BaBe2N2 in I4/mcm was studied in LAK, where its conventional cell volume equals 274.6 Å³ and its number of atoms in the cell equals 20.
In1 N1 Nb3 in Cmcm, no. 63 was studied in r2SCAN+SOC, where its conventional cell volume (Z = 4) equals 320.5 Å³ and its volume per atom equals 16.02 Å³.
Within r2SCAN+rVV10, Al4 Cu2 Fe3 Mg1 in P4/mmm, no. 123 is found to have a conventional cell volume (Z = 1) of 128.5 Å³.
cubic aluminum nitride in F4̄3m, no. 216 was studied in HSE06, where its conventional cell volume equals 83.20 Å³ and its number of atoms in the cell equals 8.
cubic LAO in Pm3̄m, no. 221 was studied in TPSS, where its conventional cell volume equals 54.49 Å³ and its number of formula units Z equals 1.
As3 In1 Sr3 in Pnma, no. 62 was studied in r²SCAN, where its conventional cell volume (28 atoms) equals 832.7 Å³ and its volume per atom equals 29.74 Å³.
Within GFN1-xTB (tight binding), Al2 Ga1 In1 P4 in P4̄m2, no. 115 is found to have a conventional cell volume of 181.8 Å³, a number of formula units Z of 1 and a volume per atom of 22.73 Å³.
Mg1 Pb1 Se2 in R3̄m, no. 166 was studied in PBE, where its conventional cell volume (hexagonal axes) equals 308.4 Å³, its number of formula units Z equals 3 and its volume per atom equals 25.70 Å³.
Mg1 N2 Zn2 in P3̄m1, no. 164 was studied in r²SCAN, where its conventional cell volume equals 54.32 Å³, its number of atoms in the cell equals 5 and its volume per atom equals 10.86 Å³.
Hf2Ti6N8Te in P-4m2 was studied in r²SCAN, where its conventional cell volume equals 195.2 Å³ and its number of formula units Z equals 1.
Hf2 Se6 Ta1 in R3̄, no. 148 was studied in rev-vdW-DF2, where its conventional cell volume (hexagonal axes, 27 atoms) equals 636.7 Å³.
Within PET-OMAD-S (machine-learned potential), Au1 Li1 P2 Y1 in Pmmm, no. 47 is found to have a conventional cell volume (5 atoms) of 83.18 Å³.